DFT results

DFT-r2SCAN predicts that InIrMg in Pmmm has a nearest neighbours (Mg–Ir) of 2.71 Å and a nearest neighbours (Ir–In) of 2.72 Å.
DFT (LDA) predicts that a two-dimensional crystal of Mo2S2SeTe (biaxial in-plane strain ε = +1.6%) (remark: doubtful) has a hole mass (harmonic mean over directions) of 1.547 m_e.
PET-OMat-S+D3(BJ) (machine-learned potential) gives Lu2BrClI4 in Pm a volume of 34.6 Å³/atom.
r2SCAN+rVV10 predicts that Au2K4SbAs in Amm2 has an energy above hull of 3 meV/atom, a cohesive energy of 2.74 eV/atom, a density of 5.02 g/cm³ and a formation energy with spin-orbit coupling of -0.584 eV/atom.
DFT-r2SCAN gives Ga3NiY3Ge2 in P-62m a bulk modulus of 89 GPa.
DFT-r2SCAN gives Rh2CoHf in P4/mmm a mean interband ε2 from 800 to 2500 nm of 24.
DFT-r2SCAN predicts that La2Au3Al4Sn in P-4m2 has a mean Bader basin volume (La) of 22.9 Å³, a mean Bader basin volume (Au) of 33.3 Å³, a mean Bader basin volume (Al) of 9.8 Å³ and a mean Bader basin volume (Sn) of 28.7 Å³.
DFT-HSE06 gives Sn2Ta(0001) surface in P6_222 (d_slab = 7.4 Å) a density of states within about 0.2 eV of the Fermi level of 0.846 states/eV per atom.
DFT-HSE06 gives GaSiTe in R-3m a calculated band gap of 1.21 eV.
r2SCAN+U predicts that MoV2TiO6 in R3 has a mean Bader charge (Ti) of 2.33 e, a mean Bader charge (V) of 1.77 e, a mean Bader charge (Mo) of 1.94 e and a mean Bader charge (O) of -1.30 e.
r2SCAN+SOC gives C16H26NiO2S4 in P-1 a valence spin splitting of 0.00 meV, a valence spin splitting coefficient α of 0.00 eV Å, a conduction spin splitting of 0.00 meV and a conduction spin splitting coefficient α of 0.00 eV Å.
SCAN+rVV10 gives TlCuSeS in P-4 a density of states within about 0.4 eV of the Fermi level of 0.172 states/eV per atom.
DFT-r2SCAN gives Ba2Pd4GaSn3 in P-4m2 a states at the Fermi level of 0.64 per eV per atom.
DFT-r2SCAN gives ZnIrNbMg in F-43m an energy above hull of 50 meV/atom, a cohesive energy of 4.58 eV/atom, a density of 9.97 g/cm³ and a formation energy with spin-orbit coupling of -0.395 eV/atom.
DFT-r2SCAN gives osmium deposited on aluminum arsenide (001) an interface energy of 1.94 J/m².
r2SCAN+rVV10 shifted to the HSE06 gap gives C2H5N2Cl in Cmc2_1 an onset of direct absorption at 1 per μm of 6.37 eV, a calculated onset above band gap of 0.02 eV, an onset of direct absorption at 10 per μm of 6.66 eV, a direct absorption at 589 nm of 0.00 per μm and an efficiency of an ideal solar cell 0.5 μm thick by direct absorption of 0.0 %.
HSE06+BSE predicts that Rb4SeSO6 in P3m1 has a binding energy of the lowest direct exciton of 1.852 eV, an energy of the lowest bright exciton of 4.112 eV and a refractive index at 589 nm with excitons of 1.734.
r2SCAN+rVV10 predicts that InPd5Se in P4/mmm has a density of 10.56 g/cm³, an energy above competing phases of 2 meV/atom, a cohesive energy of 4.35 eV/atom and a states at Fermi level of 0.45 per eV per atom.
r2SCAN+rVV10 predicts that AuCu2NaCl8 in P2/m has an electron mass (along b) of 6.7 m_e and an electron mass (at 8° from a) of 22 m_e.
DFT-r2SCAN predicts that Na2AcLuSe4 in P2/m has a lowest optical phonon at the zone centre (negative if imaginary) of 49.33 cm⁻¹, a mean electronic relative permittivity of 5.213 and a long-wavelength refractive index (mean over directions) of 2.283.
DFT-r2SCAN gives DyH2 in Fm-3m (remark: 4f levels left out) a calculated band gap of 0.00 eV.
MACE-MPA-0 (machine-learned potential) gives BaPd2Sn2 in C2/m a lowest optical phonon at the zone centre (negative if imaginary) of 57.91 cm⁻¹.
strained cells' levels (r2SCAN, without spin-orbit coupling) predicts that Ta8RaO14 in Pbam has a holes' deformation potential of 1.4 eV.
DFT-r2SCAN gives CsO2 in C2/m a quadrupole coupling size (O) of 14.9 MHz and a highest NQR line (O) of 4.03 MHz.